Computed values

Formula  Space group  Theory  Result
hexagonal LiMg2  P6_3/mmc  MEAM (force field)  cell volume V (6 atoms) 130.0 Å³
Lu3S4  I-43d  MACE-MPA-0 (machine-learned potential)  cell volume V (Z = 4) 540.3 Å³; volume per atom 19.30 Å³
double perovskite Ba2CdTeO6  -  r2SCAN+rVV10  cell volume V (Z = 4) 579.6 Å³; volume per atom 14.49 Å³
hexagonal Zr3Ta3SiGe2  P-6  PBEsol  cell volume V 161.2 Å³; number of formula units Z 1
cubic antiperovskite Ba3SnO  -  r²SCAN  cell volume V 163.4 Å³; number of formula units Z 1
monoclinic thallium tetrachlorozincate (Tl2ZnCl4)  P2_1/c  r2SCAN+rVV10  cell volume V 777.0 Å³; number of formula units Z 4
rhombohedral ordered BaZr0.25Ti0.75O3  R3m  r2SCANh  cell volume V (hexagonal axes) 804.0 Å³; number of atoms in the cell 60
trigonal B2Al4P5As  P3m1  PBEsol  cell volume V 213.6 Å³; number of atoms in the cell 12; volume per atom 17.80 Å³
monoclinic SrMg5Te6  C2/m  PBEsol  cell volume V 659.6 Å³; number of atoms in the cell 24
tetragonal B3N2Sb  P-4m2  r²SCAN  cell volume V (Z = 2) 114.6 Å³
tetragonal iron disilicide (FeSi2)  P4/mmm  HSE06  cell volume V 36.00 Å³; number of formula units Z 1; volume per atom 12.00 Å³
tetragonal SrScSn  P4/nmm  r²SCAN  cell volume V 189.6 Å³; number of atoms in the cell 6
cubic zirconium dioxide  -  SevenNet-0 (machine-learned potential)  cell volume V (12 atoms) 136.5 Å³
InGa3Al2P4As2  Cm  GFN1-xTB (tight binding)  cell volume V 546.2 Å³; number of atoms in the cell 24
orthorhombic ordered Sc0.6In0.4N  Immm  r²SCAN  cell volume V (20 atoms) 237.9 Å³
hexagonal dipotassium oxide (K2O)  P-62m  HSE06+D3  cell volume V (9 atoms) 164.2 Å³